At the r²SCAN + spin-orbit coupling level, hole carriers in As2Be2Mg (space group #164) (remark: The undoped crystal's own electrons and holes change the coefficient by 10 μV/K or more up to 10¹⁸ per cm³ at 900 K, and the second set's often at heavier doping and lower temperature too. Those values hang on the gap, and on giving electrons and holes the same relaxation time. r2SCAN usually makes a gap too narrow. HSE06 gives these bands a gap of 0.84 eV) shows a max. power factor/τ (Seebeck magnitude ≥ 100 μV/K, T = 300 K) of 3.1 ×10¹⁰ W/(m K² s), a max. power factor/τ (Seebeck magnitude ≥ 100 μV/K, T = 600 K) of 17 ×10¹⁰ W/(m K² s) and a max. power factor/τ (Seebeck magnitude ≥ 100 μV/K, T = 900 K) of 36 ×10¹⁰ W/(m K² s).

According to r²SCAN + spin-orbit coupling, electrons in Ag2HgGeTe4 (space group I-4) (remark: The undoped crystal's own electrons and holes change the coefficient by 10 μV/K or more up to 10¹⁸ per cm³ at 300 K, up to 10¹⁹ at 600 K and up to 10²⁰ at 900 K, and the second set's often at heavier doping and lower temperature too. Those values hang on the gap, and on giving electrons and holes the same relaxation time. r2SCAN usually makes a gap too narrow. HSE06 gives these bands a gap of 0.33 eV) has a max. power factor/τ (Seebeck magnitude ≥ 100 μV/K, T = 600 K) of 12 ×10¹⁰ W/(m K² s).

At the r²SCAN + spin-orbit coupling level, n-type carriers in Br5Sn2Tl (space group #140) shows a maximum power factor divided by relaxation time at 300 K of 7.5 ×10¹⁰ W/(m K² s), a maximum power factor divided by relaxation time at 600 K of 16 ×10¹⁰ W/(m K² s) and a maximum power factor divided by relaxation time at 900 K of 28 ×10¹⁰ W/(m K² s).

According to r²SCAN + spin-orbit coupling, hole carriers in BiLuO4 (space group #13) (remark: The undoped crystal's own electrons and holes change the coefficient by 10 μV/K or more up to 10¹⁹ per cm³ at 900 K, and the second set's often at heavier doping and lower temperature too. Those values, of which some even have their sign reversed, hang on the gap, and on giving electrons and holes the same relaxation time. r2SCAN usually makes a gap too narrow. HSE06 gives these bands a gap of 2.06 eV) has a maximum power factor divided by relaxation time at 300 K of 15 ×10¹⁰ W/(m K² s), a maximum power factor divided by relaxation time at 600 K of 30 ×10¹⁰ W/(m K² s) and a maximum power factor divided by relaxation time at 900 K of 36 ×10¹⁰ W/(m K² s).

According to HSE06 + spin-orbit coupling, holes in SrGaAsO (space group P63mc) has a maximum power factor divided by relaxation time at 300 K of 6.4 ×10¹⁰ W/(m K² s), a maximum power factor divided by relaxation time at 600 K of 22 ×10¹⁰ W/(m K² s) and a maximum power factor divided by relaxation time at 900 K of 40 ×10¹⁰ W/(m K² s).

At the HSE06 + spin-orbit coupling level, n-type carriers in K2O6Si2Zn (space group #20) shows a maximum power factor divided by relaxation time at 300 K of 2.8 ×10¹⁰ W/(m K² s), a maximum power factor divided by relaxation time at 600 K of 7.8 ×10¹⁰ W/(m K² s) and a maximum power factor divided by relaxation time at 900 K of 15 ×10¹⁰ W/(m K² s).

According to HSE06 + spin-orbit coupling, n-type carriers in ordered Sr0.5Ca0.5HfO3 (space group #44) has a maximum power factor divided by relaxation time at 300 K of 4.0 ×10¹⁰ W/(m K² s), a maximum power factor divided by relaxation time at 600 K of 14 ×10¹⁰ W/(m K² s) and a maximum power factor divided by relaxation time at 900 K of 31 ×10¹⁰ W/(m K² s).

At the r²SCAN + spin-orbit coupling level, n-type carriers in Ni2In-type H2Sr shows a maximum power factor divided by relaxation time at 300 K of 11 ×10¹⁰ W/(m K² s), a maximum power factor divided by relaxation time at 600 K of 31 ×10¹⁰ W/(m K² s) and a maximum power factor divided by relaxation time at 900 K of 55 ×10¹⁰ W/(m K² s).

At the r²SCAN + spin-orbit coupling level, holes in MoO3 (space group Pnma) shows a maximum power factor divided by relaxation time at 300 K of 30 ×10¹⁰ W/(m K² s), a maximum power factor divided by relaxation time at 600 K of 56 ×10¹⁰ W/(m K² s) and a maximum power factor divided by relaxation time at 900 K of 74 ×10¹⁰ W/(m K² s).

At the r²SCAN + spin-orbit coupling level, electrons in Ba2TiGe2O8 (space group P4bm) shows a maximum power factor divided by relaxation time at 300 K of 8.5 ×10¹⁰ W/(m K² s), a maximum power factor divided by relaxation time at 600 K of 10 ×10¹⁰ W/(m K² s) and a maximum power factor divided by relaxation time at 900 K of 12 ×10¹⁰ W/(m K² s).

At the HSE06 + spin-orbit coupling level, holes in C10H16Ag2I4N4 (space group P-1) shows a maximum power factor divided by relaxation time at 300 K of 5.6 ×10¹⁰ W/(m K² s), a maximum power factor divided by relaxation time at 600 K of 8.1 ×10¹⁰ W/(m K² s) and a maximum power factor divided by relaxation time at 900 K of 8.4 ×10¹⁰ W/(m K² s).

According to r²SCAN + spin-orbit coupling, hole carriers in Hg2MgSe3 (space group #44) (remark: The undoped crystal's own electrons and holes change the coefficient by 10 μV/K or more up to 10¹⁸ per cm³ at 600 K and up to 10¹⁹ at 900 K, and the second set's often at heavier doping and lower temperature too. Those values, of which some even have their sign reversed, hang on the gap, and on giving electrons and holes the same relaxation time. r2SCAN usually makes a gap too narrow. HSE06 gives these bands a gap of 0.88 eV) has a max. power factor/τ (Seebeck magnitude ≥ 100 μV/K, T = 300 K) of 7.9 ×10¹⁰ W/(m K² s).

According to HSE06 + spin-orbit coupling, hole carriers in Ba2Cu2HfSe5 (space group #12) has a max. power factor/τ (Seebeck magnitude ≥ 100 μV/K, T = 300 K) of 2.9 ×10¹⁰ W/(m K² s).

At the r²SCAN + spin-orbit coupling level, n-type carriers in AgK2NbS4 (space group #70) shows a maximum power factor divided by relaxation time at 300 K of 13 ×10¹⁰ W/(m K² s), a maximum power factor divided by relaxation time at 600 K of 15 ×10¹⁰ W/(m K² s) and a maximum power factor divided by relaxation time at 900 K of 16 ×10¹⁰ W/(m K² s).

According to HSE06 + spin-orbit coupling, n-type carriers in Ge2Li7 (space group #65) has a maximum power factor divided by relaxation time at 300 K of 0.15 ×10¹⁰ W/(m K² s), a maximum power factor divided by relaxation time at 600 K of 0.49 ×10¹⁰ W/(m K² s) and a maximum power factor divided by relaxation time at 900 K of 0.84 ×10¹⁰ W/(m K² s).

At the hybrid DFT (HSE06) level, hole carriers in rock-salt BiSm shows a maximum power factor divided by relaxation time at 300 K of 0.23 ×10¹⁰ W/(m K² s), a maximum power factor divided by relaxation time at 600 K of 1.0 ×10¹⁰ W/(m K² s) and a maximum power factor divided by relaxation time at 900 K of 2.5 ×10¹⁰ W/(m K² s).

At the r²SCAN + spin-orbit coupling level, electrons in YHfF7 (space group P21) shows a maximum power factor divided by relaxation time at 300 K of 8.1 ×10¹⁰ W/(m K² s), a maximum power factor divided by relaxation time at 600 K of 13 ×10¹⁰ W/(m K² s) and a maximum power factor divided by relaxation time at 900 K of 13 ×10¹⁰ W/(m K² s).

At the HSE06 + spin-orbit coupling level, hole carriers in β-AgGaO2 (remark: The holes are so heavy that they may hop rather than move in bands, which the calculation assumes) shows a maximum power factor divided by relaxation time at 300 K of 15 ×10¹⁰ W/(m K² s), a maximum power factor divided by relaxation time at 600 K of 19 ×10¹⁰ W/(m K² s) and a maximum power factor divided by relaxation time at 900 K of 19 ×10¹⁰ W/(m K² s).

According to HSE06 + spin-orbit coupling, n-type carriers in In2Se2Te (space group #12) has a maximum power factor divided by relaxation time at 300 K of 13 ×10¹⁰ W/(m K² s), a maximum power factor divided by relaxation time at 600 K of 34 ×10¹⁰ W/(m K² s) and a maximum power factor divided by relaxation time at 900 K of 51 ×10¹⁰ W/(m K² s).

According to r²SCAN + spin-orbit coupling, hole carriers in CaO3Sr2 (space group #70) has a maximum power factor divided by relaxation time at 300 K of 37 ×10¹⁰ W/(m K² s), a maximum power factor divided by relaxation time at 600 K of 69 ×10¹⁰ W/(m K² s) and a maximum power factor divided by relaxation time at 900 K of 76 ×10¹⁰ W/(m K² s).

According to r²SCAN + spin-orbit coupling, n-type carriers in AsBiIr (space group #14) (remark: The undoped crystal's own electrons and holes change the coefficient by 10 μV/K or more up to 10¹⁹ per cm³ at 300 K, up to 10¹⁹ at 600 K and up to 10²⁰ at 900 K, and the second set's often at heavier doping and lower temperature too. Those values, of which some even have their sign reversed, hang on the gap, and on giving electrons and holes the same relaxation time. r2SCAN usually makes a gap too narrow. HSE06 gives these bands a gap of 0.35 eV) has a maximum power factor divided by relaxation time at 300 K of 7.4 ×10¹⁰ W/(m K² s), a maximum power factor divided by relaxation time at 600 K of 23 ×10¹⁰ W/(m K² s) and a maximum power factor divided by relaxation time at 900 K of 40 ×10¹⁰ W/(m K² s).

At the HSE06 + spin-orbit coupling level, n-type carriers in Ag5BiSe4 (space group #71) shows a maximum power factor divided by relaxation time at 300 K of 11 ×10¹⁰ W/(m K² s), a maximum power factor divided by relaxation time at 600 K of 28 ×10¹⁰ W/(m K² s) and a maximum power factor divided by relaxation time at 900 K of 45 ×10¹⁰ W/(m K² s).

At the HSE06 + spin-orbit coupling level, hole carriers in β-Mg2O7P2 shows a maximum power factor divided by relaxation time at 300 K of 8.8 ×10¹⁰ W/(m K² s), a maximum power factor divided by relaxation time at 600 K of 18 ×10¹⁰ W/(m K² s) and a maximum power factor divided by relaxation time at 900 K of 24 ×10¹⁰ W/(m K² s).

At the r²SCAN + spin-orbit coupling level, electrons in Sr2Cu2ZnO2Se2 (space group I4/mmm) shows a maximum power factor divided by relaxation time at 300 K of 1.7 ×10¹⁰ W/(m K² s), a maximum power factor divided by relaxation time at 600 K of 4.7 ×10¹⁰ W/(m K² s) and a maximum power factor divided by relaxation time at 900 K of 8.5 ×10¹⁰ W/(m K² s).

At the r²SCAN + spin-orbit coupling level, n-type carriers in AsCaMgPSr (space group #36) shows a max. power factor/τ (Seebeck magnitude ≥ 100 μV/K, T = 300 K) of 3.9 ×10¹⁰ W/(m K² s), a max. power factor/τ (Seebeck magnitude ≥ 100 μV/K, T = 600 K) of 10 ×10¹⁰ W/(m K² s) and a max. power factor/τ (Seebeck magnitude ≥ 100 μV/K, T = 900 K) of 23 ×10¹⁰ W/(m K² s).

At the HSE06 + spin-orbit coupling level, hole carriers in aluminate sodalite Al6Ca4O12Te (remark: The holes are so heavy that they may hop rather than move in bands, which the calculation assumes) shows a maximum power factor divided by relaxation time at 300 K of 4.0 ×10¹⁰ W/(m K² s), a maximum power factor divided by relaxation time at 600 K of 2.6 ×10¹⁰ W/(m K² s) and a maximum power factor divided by relaxation time at 900 K of 1.9 ×10¹⁰ W/(m K² s).

According to HSE06 + spin-orbit coupling, hole carriers in AuGaHf (space group #187) has a maximum power factor divided by relaxation time at 300 K of 0.019 ×10¹⁰ W/(m K² s), a maximum power factor divided by relaxation time at 600 K of 0.17 ×10¹⁰ W/(m K² s) and a maximum power factor divided by relaxation time at 900 K of 0.38 ×10¹⁰ W/(m K² s).

According to HSE06 + spin-orbit coupling, hole carriers in Hf2PdRuSb2 (space group #122) has a maximum power factor divided by relaxation time at 300 K of 14 ×10¹⁰ W/(m K² s), a maximum power factor divided by relaxation time at 600 K of 41 ×10¹⁰ W/(m K² s) and a maximum power factor divided by relaxation time at 900 K of 75 ×10¹⁰ W/(m K² s).

According to r²SCAN + spin-orbit coupling, hole carriers in Al2O3 (space group #12) has a maximum power factor divided by relaxation time at 300 K of 12 ×10¹⁰ W/(m K² s), a maximum power factor divided by relaxation time at 600 K of 22 ×10¹⁰ W/(m K² s) and a maximum power factor divided by relaxation time at 900 K of 28 ×10¹⁰ W/(m K² s).

According to r²SCAN + spin-orbit coupling, n-type carriers in Mg2Te3Zn (space group #9) has a max. power factor/τ (Seebeck magnitude ≥ 100 μV/K, T = 300 K) of 1.7 ×10¹⁰ W/(m K² s) and a max. power factor/τ (Seebeck magnitude ≥ 100 μV/K, T = 600 K) of 40 ×10¹⁰ W/(m K² s).

At the r²SCAN + spin-orbit coupling level, holes in SrAu2SnS4 (space group I222) (remark: The undoped crystal's own electrons and holes change the coefficient by 10 μV/K or more up to 10¹⁸ per cm³ at 900 K, and the second set's often at heavier doping and lower temperature too. Those values hang on the gap, and on giving electrons and holes the same relaxation time. r2SCAN usually makes a gap too narrow. HSE06 gives these bands a gap of 1.50 eV) shows a maximum power factor divided by relaxation time at 300 K of 4.0 ×10¹⁰ W/(m K² s), a maximum power factor divided by relaxation time at 600 K of 10 ×10¹⁰ W/(m K² s) and a maximum power factor divided by relaxation time at 900 K of 17 ×10¹⁰ W/(m K² s).

According to r²SCAN + spin-orbit coupling, hole carriers in scheelite-type AgIO4 (remark: The undoped crystal's own electrons and holes change the coefficient by 10 μV/K or more up to 10¹⁸ per cm³ at 300 K, up to 10²⁰ at 600 K and up to 10²¹ at 900 K, and the second set's often at heavier doping and lower temperature too. Those values, of which some even have their sign reversed, hang on the gap, and on giving electrons and holes the same relaxation time. r2SCAN usually makes a gap too narrow. HSE06 gives these bands a gap of 1.62 eV; The holes are so heavy that they may hop rather than move in bands, which the calculation assumes) has a maximum power factor divided by relaxation time at 300 K of 12 ×10¹⁰ W/(m K² s), a maximum power factor divided by relaxation time at 600 K of 12 ×10¹⁰ W/(m K² s) and a maximum power factor divided by relaxation time at 900 K of 9.7 ×10¹⁰ W/(m K² s).